First-principles data

We ran PBEsol on CrRu2Zn2 (space group I4/mmm) and found that its unit cell volume (Z = 2) is 129.9 Å³ and its volume per atom is 12.99 Å³.
We ran MACE-MPA-0 (machine-learned potential) on Pb2Si2GeC3 (space group Fmm2) and found that its unit cell volume is 531.0 Å³, its number of formula units Z is 4 and its volume per atom is 16.59 Å³.
When CuCrTe₂ (space group R3̄m) is calculated with HSE06, the unit cell volume (hexagonal axes) is 333.2 Å³ and the number of atoms in the cell is 12.
When YAl₃O₆ (space group R3) is calculated with MACE-MPA-0+D3(BJ) (machine-learned potential), the unit cell volume (hexagonal axes, 30 atoms) is 290.6 Å³.
When YCrCoSi2 (space group P4/nmm) is calculated with r2SCAN, the unit cell volume (10 atoms) is 156.0 Å³.
When TaNb₃O₈F₄ (space group Pmm2) is calculated with HSE06, the unit cell volume (16 atoms) is 240.8 Å³.
We ran rev-vdW-DF2 on In₂B₂N₃P (space group Pmm2) and found that its unit cell volume is 122.9 Å³ and its number of formula units Z is 1.
We ran r2SCAN on Ni₂₁Cd₅In₉Sb₇ (space group P3) and found that its unit cell volume (42 atoms) is 645.1 Å³.
We ran PBE on antifluorite Be₂B and found that its unit cell volume is 95.40 Å³, its number of formula units Z is 4 and its volume per atom is 7.950 Å³.
When Li2CuSb (space group F-43m) is calculated with WC, the unit cell volume (Z = 4) is 250.0 Å³.
When Ba₂IrH₅ (space group I4mm) is calculated with r2SCAN, the unit cell volume is 262.1 Å³ and the number of formula units Z is 2.
When Cs2Pm2ZrS6 (space group C2/m) is calculated with r2SCAN+rVV10, the unit cell volume is 679.4 Å³ and the number of formula units Z is 2.
When Ta₂Co₃Ni (space group R3̄m) is calculated with r2SCAN, the unit cell volume (hexagonal axes) is 223.1 Å³, the number of formula units Z is 3 and the volume per atom is 12.40 Å³.
When Fe₂RuP₄ (space group Pmn2₁) is calculated with r2SCAN+rVV10, the unit cell volume (14 atoms) is 176.7 Å³ and the volume per atom is 12.62 Å³.
We ran PBEsol on Mg₅ZnS₂Te₄ (space group P3m1) and found that its unit cell volume (Z = 1) is 343.3 Å³ and its volume per atom is 28.61 Å³.
We ran r2SCAN on Mg₂Zn₂S₃Se (space group Pm) and found that its unit cell volume is 175.4 Å³, its number of formula units Z is 1 and its volume per atom is 21.93 Å³.
We ran r2SCAN on Sc₂TaWFe₈ (space group P3m1) and found that its unit cell volume (12 atoms) is 165.8 Å³.
When La₄Sc₃InO₁₂ (space group P1̄) is calculated with PBEsol, the unit cell volume is 266.2 Å³ and the number of formula units Z is 1.
When Mo₂Mn₂CrFe (space group C2/m) is calculated with PET-OMat-S (machine-learned potential), the unit cell volume is 149.5 Å³ and the number of formula units Z is 2.
When CsI3 (space group I4/mmm) is calculated with MACE-MPA-0 (machine-learned potential) (remark: doubtful: it relaxed to a cell whose proportions differ from the given one's by over 8%), the unit cell volume is 398.7 Å³ and the number of atoms in the cell is 8.
When Ba2PSbO6 (space group Fm-3m) is calculated with PBEsol, the unit cell volume is 524.1 Å³ and the number of formula units Z is 4.
When TiPdHg₂ (space group P4/mmm) is calculated with AM05 (remark: not the ground state), the unit cell volume is 70.93 Å³, the number of formula units Z is 1 and the volume per atom is 17.73 Å³.
When Zr₂GeSnO₈ (space group I4̄) is calculated with N12, the unit cell volume (24 atoms) is 259.1 Å³ and the volume per atom is 10.79 Å³.
When CaCu₂Al (space group R3̄m) is calculated with r2SCAN, the unit cell volume (hexagonal axes, 36 atoms) is 609.8 Å³ and the volume per atom is 16.94 Å³.